Calculated properties

ZnN$_2$H$_6$Se$_4$ [P2$_1$]; HSE06 + SOC; undoped carriers of each sign (900 K) 3.2e+15 per cm³
AsTeS$_2$ [P1]; r²SCAN + SOC (remark: The undoped crystal's own electrons and holes change the coefficient by 10 μV/K or more up to 10¹⁸ per cm³ at 900 K, and the second set's often at heavier doping and lower temperature too. Those values hang on the gap, and on giving electrons and holes the same relaxation time. r2SCAN usually makes a gap too narrow. HSE06 gives these bands a gap of 1.45 eV); undoped carriers of each sign (600 K) 5.4e+15 per cm³; undoped carriers of each sign (900 K) 3.1e+17 per cm³
TlBSe$_3$ [Cc]; HSE06 + SOC; undoped carriers of each sign (900 K) 5.5e+15 per cm³
PtS$_4$F [P-1]; r²SCAN + SOC; undoped carriers of each sign (900 K) 4.4e+15 per cm³